Computed values

| Compound | Space group | Method | Unit cell volume [Å³] | Number of atoms in the cell |
|---|---|---|---|---|
| Mn2IrCo2CuAl2 | P-4m2 | PBEsol | 97.01 | 8 |